{"formula": "Ni3Fe", "sg": "P63/mmc", "xc": "PET-OMat-S (machine-learned potential)", "formation energy [eV per atom]": -0.08}
{"formula": "Ag₂Ga₂S₃Te", "sg": "C2", "case": "+0.75% biaxial strain parallel to (010)", "xc": "PET-OMat-S (machine-learned potential)", "lowest optical phonon at the zone centre (negative if imaginary) [cm⁻¹]": 34.47}
{"formula": "SrAg₂In₂", "sg": "I4/mmm", "xc": "DFT (r2SCAN)", "absorption of a small sphere in water (400 to 700 nm) [μm²/μm³]": 30, "absorption of a small sphere in water (700 to 1350 nm) [μm²/μm³]": 3.1}
{"formula": "Hf₂TaAl", "sg": "Cmcm", "case": "(001) surface", "xc": "DFT (r2SCAN)", "surface energy [J/m²]": 2.09}
{"formula": "La2ScPt4Al3", "sg": "P-4m2", "xc": "DFT (r2SCAN)", "bulk modulus [GPa]": 114}
{"formula": "Al4CO4", "sg": "Cmc21", "case": "Al 2p3/2 core level", "xc": "hybrid DFT (HSE06)", "binding energy from the valence band top [eV]": 71.32}
{"formula": "GeC", "sg": "P6̄m2", "case": "-2% biaxial strain parallel to (0001)", "xc": "DFT-PBEsol", "lowest optical phonon at the zone centre (negative if imaginary) [cm⁻¹]": 96.34}
{"formula": "HfZrNb₂Si₂", "sg": "I4mm", "xc": "DFT (r2SCAN)", "elastic constant (C11) [GPa]": 202, "elastic constant (C12) [GPa]": 177, "elastic constant (C13) [GPa]": 85.4, "elastic constant (C33) [GPa]": 335, "elastic constant (C44) [GPa]": 90.3, "elastic constant (C66) [GPa]": 144}
{"formula": "FeCuSb₂", "sg": "P3̄m1", "xc": "DFT (r2SCAN)", "remark": "With all its spins parallel, the crystal lies 36 meV per spin above this order in r2SCAN, which is far more than in the model. So its spins don't follow the model, and none of these values can be relied on", "mean spins with what they induce (Fe) [μB]": 2.57}
{"formula": "Rb₂CuVTe₂Se₂", "sg": "Fdd2", "xc": "r2SCAN+rVV10", "formation energy [eV per atom]": -0.88}
{"formula": "CaV₂O₆", "sg": "C2/m", "xc": "DFT (r2SCAN)", "lowest optical phonon at the zone centre (negative if imaginary) [cm⁻¹]": 113.4, "mean electronic relative permittivity": 3.740, "long-wavelength refractive index (mean over directions)": 1.934}
{"formula": "BaNiIn", "sg": "C2/m", "case": "(201̄) surface, outermost layer Ba, subsurface In", "xc": "DFT (r2SCAN)", "surface energy [J/m²]": 0.77}
{"formula": "NiRuAl2", "sg": "Fm-3m", "case": "(210) surface, no spin", "xc": "DFT (r2SCAN)", "work function [eV]": 4.33}
{"formula": "Sc₃AlO₆", "sg": "Cmc2₁", "case": "temperature: 600 K", "xc": "DFT (r2SCAN)", "cubic forces at classical thermal displacements percent of harmonic": 20, "four phonon percent of heat carrying phonons scattering": 14, "tunnelling percent of conductivity": 40}
{"formula": "Ba₃NbP₃O", "sg": "Pnma", "xc": "r2SCAN+rVV10 shifted to the HSE06 gap", "refractive index at 589 nm (along a)": 2.88, "refractive index at 589 nm (along b)": 4.11, "refractive index at 589 nm (along c)": 3.82}
{"formula": "LiBiPd₂O₄", "sg": "P4/nmm", "xc": "HSE06 + spin-orbit coupling", "undoped conductivity over relaxation time (900 K) [×10¹⁸ per Ω m s]": 0.00020}
{"formula": "CaSc₄Ag₅", "sg": "P4/mmm", "xc": "DFT (r2SCAN)", "unscreened plasma energy of free electrons [eV]": 4.39, "least unscreened plasma energy over polarisations [eV]": 3.36, "lowest plasmon [eV]": 11.00, "plasmonic quality −ε1/ε2 at 633 nm": 0.46, "sunlight absorbed by an opaque piece [%]": 39, "daylight through a 10 nm film [%]": 51}
{"formula": "Cr₄Ni", "sg": "Fmmm", "xc": "DFT (r2SCAN)", "mean Bader basin volume (Cr) [Å³]": 12.4, "mean Bader basin volume (Ni) [Å³]": 12.8}
{"formula": "Ge₂B₂O₇", "sg": "P1̄", "xc": "DFT (r2SCAN)", "magnetic moment [μB per atom]": 0.00}
{"formula": "LaScMg₆", "sg": "P4/mmm", "xc": "DFT (r2SCAN)", "interband ε2 (3 eV)": 10, "interband ε2 (5 eV)": 5.4}
{"formula": "Zr₂TaSb", "sg": "P4/mmm", "xc": "DFT (r2SCAN)", "density [g/cm³]": 9.563, "mean distance to the nearest neighbour [Å]": 3.025, "lattice constant a [Å]": 3.651, "lattice constant c [Å]": 6.320, "mean distance from the Ta site to its 10 nearest neighbours [Å]": 3.051}
{"formula": "C₁₂H₁₃NO₂", "sg": "P2₁", "xc": "r2SCAN+rVV10", "bulk over shear modulus": 1.94, "longitudinal sound speed [km/s]": 3.54, "transverse sound speed [km/s]": 1.96, "mean sound speed [km/s]": 2.18, "Debye temperature [K]": 313, "minimum lattice thermal conductivity [W/(m K)]": 0.96}
{"formula": "Heusler Fe₂TiSn", "sg": "Fm3̄m", "xc": "DFT (r2SCAN)", "remark": "without LO-TO splitting", "highest zone-center phonon [cm⁻¹]": 259}
{"formula": "Rb₂PoCl₆", "sg": "I4/m", "xc": "DFT (r2SCAN)", "remark": "without LO-TO splitting", "highest zone-center phonon [cm⁻¹]": 289}
{"formula": "BiGaGe₆O₁₆", "sg": "Pmmn", "xc": "hybrid DFT (HSE06)", "theoretical band gap [eV]": 2.04}
{"formula": "Mn₃Fe₂Ge₃", "sg": "P6₃/mcm", "xc": "r2SCAN + spin-orbit coupling", "spin magnetisation [T]": 1.55}
{"formula": "Sr0.25Ba0.75NbO3", "sg": "Pm-3m", "case": "random alloy", "xc": "DFT (r2SCAN)", "mean nearest neighbour distances (Sr–O) [Å]": 2.86, "mean nearest neighbour distances (Ba–O) [Å]": 2.90}
{"formula": "AgBiP₂Se₆", "sg": "R3̄", "xc": "r2SCANh", "formation energy [eV per atom]": -0.26}
{"formula": "SnWO₄", "sg": "P2₁3", "case": "(201) surface", "xc": "DFT (r2SCAN)", "surface energy [J/m²]": 0.26}
{"formula": "RbSbF₆", "sg": "R3̄", "xc": "r2SCAN+rVV10", "density [g/cm³]": 4.35, "energy above competing phases [meV/atom]": -271, "cohesive energy [eV/atom]": 3.95}
{"formula": "SrAgAl", "sg": "P21/c", "xc": "DFT (r2SCAN)", "mean Bader basin volume (Sr) [Å³]": 21.0, "mean Bader basin volume (Ag) [Å³]": 33.5, "mean Bader basin volume (Al) [Å³]": 23.1}
{"formula": "CoSnBr₆", "sg": "C2/c", "xc": "r2SCAN+U+rVV10 shifted to the HSE06 gap", "onset of direct absorption at 1 per μm [eV]": 3.02, "theoretical onset above band gap [eV]": 0.14, "onset of direct absorption at 10 per μm [eV]": 3.26, "direct absorption at 589 nm [per μm]": 0.00, "efficiency of an ideal solar cell 0.5 μm thick by direct absorption [%]": 4.4}